DFT results

We ran DFT (r2SCAN) on Y4Ga2O in I4/mmm and found that its elongation of the equilibrium shape is 1, its flatness of the equilibrium shape is 1.1, its share of the equilibrium shape on its main form of face is 21 %, its mean surface energy of the equilibrium shape is 1.08 J/m², its formation energy of a 5 nm particle is -1.125 eV per atom and its sphericity of the equilibrium shape is 0.96.